With r2SCAN, we obtain for SrRhIrP2 in P3_221 an electron-phonon coupling λ with 0.1 holes per atom in r2SCAN of 0.46, a logarithmic mean energy of the phonons that couple with 0.1 holes per atom in r2SCAN of 19.1 meV, a superconducting temperature by anisotropic theory with 0.1 holes per atom in r2SCAN of 1.6 K and a superconducting temperature with 0.1 holes per atom in r2SCAN of 1.6 K. With r2SCAN, we obtain for YCu2Si2 in P4/nmm a depth of absorption at 30.4 nm by TDDFT of 20.7 nm, a depth of absorption at 58.4 nm by TDDFT of 25.8 nm, a reflectance at 30.4 nm by TDDFT of 1.08 % and a reflectance at 58.4 nm by TDDFT of 4 %.